First-principles data

formula  space group  case  functional  remark  result
AlBeNa3Si2O8  P21212  -  DFT (r2SCAN)  -  rms atomic displacement of sodium per Cartesian direction at 298 K 0.112 Å; rms atomic displacement of beryllium per Cartesian direction at 298 K 0.079 Å; rms atomic displacement of aluminum per Cartesian direction at 298 K 0.071 Å; rms atomic displacement of silicon per Cartesian direction at 298 K 0.068 Å; rms atomic displacement of oxygen per Cartesian direction at 298 K 0.091 Å
Tl3KRb2Cl6  C2/m  -  r²SCAN+rVV10  without LO-TO splitting  highest Γ-point phonon frequency 157 cm⁻¹
In3PtIr2Mg3  P-62m  193Ir Mössbauer spectroscopy  DFT (r2SCAN)  -  δ(Ir) relative to metallic Ir -0.69 mm/s
Fe2Ir3  I4/mmm  -  DFT (r2SCAN)  -  shear elastic modulus 146 GPa; E 369 GPa